First-principles data

DFT-r2SCAN run on tetragonal ordered Mg0.5Zn0.5Au (P4/mmm, #123) finished: unscreened Drude plasma frequency ħω_p = 8.55 eV, minimum principal-axis bare plasma energy ħω_p,min = 8.33 eV, −ε′/ε″ (633 nm) = 0.85, total solar absorptance of an opaque surface = 19 %, visible transmittance T_vis at a film thickness of 10 nm = 17 %, spectral width of the indefinite-permittivity range = 0.00 eV
DFT-r2SCAN run on tetragonal intermetallic BaIrSn3 (I4mm, #107) finished: unscreened Drude plasma frequency ħω_p = 3.52 eV, minimum principal-axis bare plasma energy ħω_p,min = 3.21 eV, energy of the lowest plasmon mode = 12.58 eV, total solar absorptance of an opaque surface = 43 %, visible transmittance T_vis at a film thickness of 10 nm = 28 %, spectral width of the indefinite-permittivity range = 0.00 eV
DFT-r2SCAN run on tetragonal intermetallic RhSn2 (I4/mcm, #140) finished: unscreened Drude plasma frequency ħω_p = 5.10 eV, minimum principal-axis bare plasma energy ħω_p,min = 4.30 eV, energy of the lowest plasmon mode = 15.47 eV, −ε′/ε″ (633 nm) = 0.05, total solar absorptance of an opaque surface = 41 %, visible transmittance T_vis at a film thickness of 10 nm = 23 %
r²SCAN+rVV10 run on monoclinic YIn2SnSe4 (yttrium indium tin selenide) (P2/m, #10) finished: unscreened Drude plasma frequency ħω_p = 2.55 eV, minimum principal-axis bare plasma energy ħω_p,min = 1.43 eV, energy of the lowest plasmon mode = 14.95 eV, total solar absorptance of an opaque surface = 62 %, visible transmittance T_vis at a film thickness of 10 nm = 34 %, spectral width of the indefinite-permittivity range = 0.00 eV
DFT-r2SCAN run on hexagonal SrCo2Si (strontium cobalt silicide) (P63/mmc, #194) finished: unscreened Drude plasma frequency ħω_p = 4.02 eV, minimum principal-axis bare plasma energy ħω_p,min = 0.17 eV, energy of the lowest plasmon mode = 12.72 eV, total solar absorptance of an opaque surface = 50 %, visible transmittance T_vis at a film thickness of 10 nm = 31 %, spectral width of the indefinite-permittivity range = 0.45 eV
DFT-r2SCAN run on orthorhombic intermetallic NbNi2Ir (Cmcm, #63) finished: unscreened Drude plasma frequency ħω_p = 2.34 eV, minimum principal-axis bare plasma energy ħω_p,min = 2.19 eV, energy of the lowest plasmon mode = 15.44 eV, total solar absorptance of an opaque surface = 37 %, visible transmittance T_vis at a film thickness of 10 nm = 10 %, spectral width of the indefinite-permittivity range = 0.00 eV
r²SCAN+rVV10 run on monoclinic AgTe5 (silver telluride) (Cm, #8) finished: unscreened Drude plasma frequency ħω_p = 2.11 eV, minimum principal-axis bare plasma energy ħω_p,min = 1.13 eV, energy of the lowest plasmon mode = 16.04 eV, total solar absorptance of an opaque surface = 53 %, visible transmittance T_vis at a film thickness of 10 nm = 18 %, spectral width of the indefinite-permittivity range = 0.00 eV
DFT-r2SCAN run on orthorhombic intermetallic Ca4Cu3Ga (Pmm2, #25) finished: unscreened Drude plasma frequency ħω_p = 3.86 eV, minimum principal-axis bare plasma energy ħω_p,min = 2.87 eV, energy of the lowest plasmon mode = 10.59 eV, −ε′/ε″ (633 nm) = 1.0, total solar absorptance of an opaque surface = 31 %, visible transmittance T_vis at a film thickness of 10 nm = 44 %
DFT-r2SCAN run on tetragonal intermetallic Ca2Pt4Zn3In (P-4m2, #115) finished: unscreened Drude plasma frequency ħω_p = 4.59 eV, minimum principal-axis bare plasma energy ħω_p,min = 4.27 eV, energy of the lowest plasmon mode = 9.89 eV, −ε′/ε″ (633 nm) = 0.65, total solar absorptance of an opaque surface = 34 %, visible transmittance T_vis at a film thickness of 10 nm = 29 %
DFT-r2SCAN run on tetragonal intermetallic IrPd2Pt9 (P4/mmm, #123) finished: unscreened Drude plasma frequency ħω_p = 6.02 eV, minimum principal-axis bare plasma energy ħω_p,min = 5.46 eV, −ε′/ε″ (633 nm) = 1.1, total solar absorptance of an opaque surface = 19 %, visible transmittance T_vis at a film thickness of 10 nm = 16 %, spectral width of the indefinite-permittivity range = 0.00 eV
DFT-r2SCAN run on tetragonal intermetallic GdCdSn2 (P4/mmm, #123) finished: unscreened Drude plasma frequency ħω_p = 5.64 eV, minimum principal-axis bare plasma energy ħω_p,min = 5.15 eV, energy of the lowest plasmon mode = 12.89 eV, −ε′/ε″ (633 nm) = 0.55, total solar absorptance of an opaque surface = 28 %, visible transmittance T_vis at a film thickness of 10 nm = 24 %
DFT-r2SCAN run on orthorhombic intermetallic Ba2PtSn3 (Fmmm, #69) finished: unscreened Drude plasma frequency ħω_p = 2.53 eV, minimum principal-axis bare plasma energy ħω_p,min = 1.47 eV, energy of the lowest plasmon mode = 10.78 eV, total solar absorptance of an opaque surface = 55 %, visible transmittance T_vis at a film thickness of 10 nm = 37 %, spectral width of the indefinite-permittivity range = 0.00 eV
DFT-r2SCAN run on La6C2NF3 (C2/m) finished: unscreened Drude plasma frequency ħω_p = 3.93 eV, minimum principal-axis bare plasma energy ħω_p,min = 3.08 eV, energy of the lowest plasmon mode = 10.35 eV, total solar absorptance of an opaque surface = 51 %, visible transmittance T_vis at a film thickness of 10 nm = 68 %, spectral width of the indefinite-permittivity range = 0.00 eV
DFT-r2SCAN run on Ba2Pd4Zn3Ga (P-4m2) finished: unscreened Drude plasma frequency ħω_p = 3.73 eV, minimum principal-axis bare plasma energy ħω_p,min = 2.53 eV, energy of the lowest plasmon mode = 10.24 eV, −ε′/ε″ (633 nm) = 0.61, total solar absorptance of an opaque surface = 36 %, visible transmittance T_vis at a film thickness of 10 nm = 34 %
r²SCAN+rVV10 run on BaIn3Bi4 (C2/m) finished: unscreened Drude plasma frequency ħω_p = 4.16 eV, minimum principal-axis bare plasma energy ħω_p,min = 3.35 eV, energy of the lowest plasmon mode = 10.56 eV, −ε′/ε″ (633 nm) = 0.43, total solar absorptance of an opaque surface = 33 %, visible transmittance T_vis at a film thickness of 10 nm = 19 %
DFT-r2SCAN run on Sc3Ru3As2P (P-62m) finished: unscreened Drude plasma frequency ħω_p = 3.93 eV, minimum principal-axis bare plasma energy ħω_p,min = 1.33 eV, energy of the lowest plasmon mode = 19.73 eV, total solar absorptance of an opaque surface = 48 %, visible transmittance T_vis at a film thickness of 10 nm = 24 %, spectral width of the indefinite-permittivity range = 1.06 eV